Computed values

Al$_2$O$_6$ScY (space group P$\bar{3}$m1) by GGA-PBE -> cell volume V (10 atoms) 113.0 Å³
Cd$_2$Cu$_5$S$_7$ (space group R3m) by PET-OMat-S (machine-learned potential) -> cell volume (hexagonal axes, Z = 3) 829.7 Å³, volume per atom 19.75 Å³
CH$_3$SCl$_5$ (space group P$\bar{1}$) by r²SCAN+D4 -> volume of the conventional unit cell 391.8 Å³, number of atoms in the cell 20, volume per atom 19.59 Å³
CeN$_6$Nb$_2$Sr$_2$ (space group I4/mmm) by r²SCAN -> volume of the unit cell (Z = 2) 328.2 Å³
Mn$_2$Ta Laves phase by RPBE -> volume of the conventional unit cell 162.6 Å³, number of atoms in the cell 12
Ba$_2$S$_5$Zr$_2$ (space group P4/mmm) by GGA-PBEsol -> volume of the conventional unit cell (Z = 1) 223.2 Å³
NaNbO$_3$ (space group Amm2) by MACE-MPA-0 (machine-learned potential) -> volume of the conventional unit cell 131.4 Å³, number of atoms in the cell 10
Au$_2$Bi$_2$SbSn (space group Cm) by HSE (remark: doubtful: it relaxed to a cell whose proportions differ from the given one's by over 8%) -> unit cell volume (12 atoms) 333.4 Å³
tetragonal AgGaS$_2$ by PW91 -> conventional cell volume 353.3 Å³, number of atoms in the cell 16
Au$_2$Bi$_2$Sn (space group P2$_1$/m) by r²SCAN -> cell volume 271.3 Å³, number of formula units Z 2
CuScTeS (space group P3m1) by r²SCAN+rVV10 -> conventional cell volume 88.44 Å³, number of atoms in the cell 4, volume per atom 22.11 Å³
F$_4$H$_2$KTl (space group I422) by MS1 -> unit cell volume 239.3 Å³, number of formula units Z 2, volume per atom 14.96 Å³
HfNbS4 (space group P2/m) by PBE+D3(BJ) -> cell volume V (6 atoms) 118.3 Å³
ordered Sc$_{0.5}$Al$_{0.5}$N (space group P4/mmm) by GGA-PBEsol -> unit-cell volume (4 atoms) 39.71 Å³, volume per atom 9.928 Å³
CuIn$_3$La$_3$Rh$_2$ (space group P$\bar{6}$2m) by r²SCAN -> unit cell volume 208.3 Å³, number of formula units Z 1
Ti2Mo (space group I4/mmm) by GGA-PBEsol -> unit cell volume 95.46 Å³, number of formula units Z 2